* TiRuFe2 (P4/mmm): DFT (PBEsol) (remark: not the ground state) orbital moment of the most magnetic element 0.061 μB